Simulation summary

Formula & Space group & Theory & Result \\
\hline
bcc Sb & - & PBE+D3 & cell volume (2 atoms) 54.25 Å³ \\
TiCu$_{2}$Al & P4mm, no. 99 & r2SCAN & cell volume (4 atoms) 54.30 Å³ \\